r²SCAN predicts that La7RhPt4 [#8] has a bandgap calculated with spin–orbit coupling (SOC) of 0.00 eV.

r²SCAN gives Sr2Pt4BiSb3 [P-4m2] a 4d-projected local density of states at the Fermi level per eV per strontium atom of 0.32, a 5d-projected local density of states at the Fermi level per eV per platinum atom of 0.29, a 6s-projected local density of states at the Fermi level per eV per bismuth atom of 0.033, a 6p-projected local density of states at the Fermi level per eV per bismuth atom of 0.37, a 5s-projected local density of states at the Fermi level per eV per antimony atom of 0.055 and a 5p-projected local density of states at the Fermi level per eV per antimony atom of 0.39.